{"formula": "amorphous Si36Ta35La29 oxynitride with 23% N", "xc": "a learned potential", "ρ_mass [g cm⁻³]": 5.834, "total atomic number density [atoms/nm³]": 69.763, "average cation coordination number": 5.527}
{"formula": "CsScSnF6", "sg": "P3", "xc": "r2SCAN + spin-orbit coupling", "spin splitting of the valence band [meV]": 4, "spin splitting Δ_CB [meV]": 0.00}
{"formula": "ZnNi2O4", "sg": "I41/amd", "case": "double counting: following, bands: pbesol, kelvin: 600", "xc": "PBEsol+DMFT at 600 K", "magnetic-ion share of the DOS at whichever edge of that gap has the smaller share [%]": 0.00}
{"formula": "CaScTiPt2", "sg": "I-4m2", "case": "(1 0 0) facet, thickness t = 10.9 Å", "xc": "rev-vdW-DF2", "work function φ [eV]": 3.5}
{"formula": "Ba10N5ClF4", "sg": "R-3m", "xc": "r²SCAN", "volume per atom [Å^3/atom]": 24}
{"formula": "Zr3Pd2PtIn3", "sg": "P-62m", "case": "lattice parameters set to Ti3Pd2PtIn3 values", "xc": "r²SCAN", "mean distance to the closest neighbouring atom [angstrom]": 2.759, "average nearest-neighbor distance at the 13-coordinate Zr site [angstrom]": 2.983}
{"formula": "La2OSeCl2", "sg": "Pmc21", "xc": "r²SCAN", "hole mass parallel to the c-axis [m0]": 0.30, "hole effective mass along the a axis [m0]": 2.5}
{"formula": "La2Ru2Zn3", "sg": "C2/m", "xc": "r²SCAN", "stiffness coefficient c46 [GPa]": -6.5}
{"formula": "ZrCu2Zn", "sg": "P63/mmc", "xc": "r²SCAN", "interband part of Im ε(ω) at a photon energy of 0.5 eV": 48, "interband part of Im ε(ω) at a photon energy of 0.75 eV": 33, "interband part of Im ε(ω) at a photon energy of 1 eV": 24, "interband part of Im ε(ω) at a photon energy of 1.25 eV": 18, "interband part of Im ε(ω) at a photon energy of 1.5 eV": 15, "interband part of Im ε(ω) at a photon energy of 2 eV": 15}
{"formula": "Nb4Mo3Ni", "sg": "Pmmm", "xc": "PBEsol", "θ_D from the mean sound velocity [K]": 376.8}
{"formula": "SnPt2Se6", "sg": "C2/m", "xc": "r2SCAN+rVV10", "hole eff. mass (directional harmonic avg.) [m0]": 0.474}
{"formula": "CsMnSe2", "sg": "C2/c", "xc": "r2SCAN+rVV10", "highest spin moment in any atom-centred sphere [Bohr magnetons]": 3.49}
{"formula": "Cs2NpI5Br", "sg": "I4mm", "xc": "r2SCAN+rVV10", "energy above the convex hull [meV atom⁻¹]": 4, "cohesive energy (E_coh) [eV atom⁻¹]": 3.27, "mass per unit volume [g cm⁻³]": 5.07, "spin-orbit-corrected formation energy per atom [eV atom⁻¹]": -1.563}
{"formula": "Sc2GaVO6", "sg": "R3", "xc": "r2SCAN+U", "ΔE to next VB (same spin) [eV]": 0.02}
{"formula": "CaHfSb2", "sg": "R3m", "xc": "r2SCAN+rVV10", "N(E_F) including spin-orbit coupling [per eV per atom]": 0.23}
{"formula": "Pd5CuAl4", "sg": "P4/mmm", "xc": "r²SCAN", "number of electrons in occupied 4d states per Pd atom": 9.4, "occupied Pd 4d band center relative to the Fermi level [eV]": -3.97, "number of electrons in occupied 3d states per Cu atom": 9.8, "occupied Cu 3d band center relative to the Fermi level [eV]": -2.46, "number of electrons in occupied 3p states per Al atom": 2.2, "occupied Al 3p band center relative to the Fermi level [eV]": -4.33}